First-principles data

| Formula | Symmetry | Method | Remark | Result | measured |
|---|---|---|---|---|---|
| double perovskite Ca2InNbO6 | - | DFT (r2SCAN) | - | high-frequency edge of the phonon DOS 775 cm^-1; average phonon frequency 329 cm^-1; Debye temperature from the first moment of the phonon density of states 630 K; largest phonon band gap 97 cm^-1; ZPVE 61.1 meV/atom; c_V(298 K) 0.517 J/(g K) | - |
| ZnNi2IrO6 | R3 | r2SCAN+U | - | high-frequency edge of the phonon DOS 688 cm^-1; average phonon frequency 357 cm^-1; Debye temperature from the first moment of the phonon density of states 685 K; largest phonon band gap 25 cm^-1; ZPVE 66.4 meV/atom; c_V(298 K) 0.406 J/(g K) | - |
| Hg(NH2)Cl | Pmma | r2SCAN+rVV10 | - | high-frequency edge of the phonon DOS 3380 cm^-1; highest long-wavelength LO phonon frequency ω_LO 3377 cm^-1; average phonon frequency 853 cm^-1; Debye temperature from the first moment of the phonon density of states 1636 K; largest phonon band gap 1696 cm^-1; ZPVE 158.6 meV/atom | - |
| manganese metatitanate-II | - | r2SCAN+U | - | high-frequency edge of the phonon DOS 773 cm^-1; average phonon frequency 352 cm^-1; Debye temperature from the first moment of the phonon density of states 675 K; largest phonon band gap 94 cm^-1; ZPVE 65.4 meV/atom; c_V(298 K) 0.642 J/(g K) | - |
| FeNbS5 | P21/m | r2SCAN+rVV10 | may be too low, without LO-TO splitting | high-frequency edge of the phonon DOS 527 cm^-1 | - |
| CsZnH3 | P21/c | DFT (r2SCAN) | - | high-frequency edge of the phonon DOS 1691 cm^-1; average phonon frequency 590 cm^-1; Debye temperature from the first moment of the phonon density of states 1131 K; largest phonon band gap 227 cm^-1; ZPVE 109.7 meV/atom; c_V(298 K) 0.375 J/(g K) | - |
| Na2S5 | Pnma | DFT (r2SCAN) | - | high-frequency edge of the phonon DOS 497 cm^-1; highest long-wavelength LO phonon frequency ω_LO 497 cm^-1; average phonon frequency 199 cm^-1; Debye temperature from the first moment of the phonon density of states 382 K; largest phonon band gap 104 cm^-1; ZPVE 37.0 meV/atom | - |
| Li4Al3Ge3O12Cl sodalite | - | DFT (r2SCAN) | - | high-frequency edge of the phonon DOS 912 cm^-1; average phonon frequency 427 cm^-1; Debye temperature from the first moment of the phonon density of states 819 K; largest phonon band gap 64 cm^-1; ZPVE 79.4 meV/atom; c_V(298 K) 0.723 J/(g K) | - |
| Ni2P5O15 | P2/c | r2SCAN+U | may be too low, without LO-TO splitting | high-frequency edge of the phonon DOS 1277 cm^-1 | - |
| FeGaRuO6 | P-31c | r2SCAN+U | may be too low, without LO-TO splitting | high-frequency edge of the phonon DOS 715 cm^-1 | - |
| hexagonal close-packed lutecium | - | DFT (r2SCAN) | - | high-frequency edge of the phonon DOS 115 cm^-1; average phonon frequency 86 cm^-1; Debye temperature from the first moment of the phonon density of states 164 K; largest phonon band gap 0 cm^-1; ZPVE 15.9 meV/atom; c_V(298 K) 0.140 J/(g K) | Debye temperature = 184 K (hcp, from elastic constants) |
| RbSc(SeO3)2 | P63mc | DFT (r2SCAN) | - | high-frequency edge of the phonon DOS 920 cm^-1; average phonon frequency 332 cm^-1; Debye temperature from the first moment of the phonon density of states 638 K; largest phonon band gap 102 cm^-1; ZPVE 61.8 meV/atom; c_V(298 K) 0.506 J/(g K) | - |